DFT results

Calculations on cubic FeNi in Pm-3m with DFT (PBEsol) yield a unit-cell volume (2 atoms) of 22.33 Å³.
With rSCAN, we obtain for PtBiSe in P213 a cell volume (12 atoms) of 275.7 Å³ and a volume per atom of 22.97 Å³.
Calculations on cubic NZr with LAK yield a conventional cell volume of 99.04 Å³ and a number of atoms in the cell of 8.
Calculations on orthorhombic IrPtW2 in Cmmm with vdW-DF-cx yield a unit-cell volume of 119.5 Å³, a number of atoms in the cell of 8 and a volume per atom of 14.94 Å³.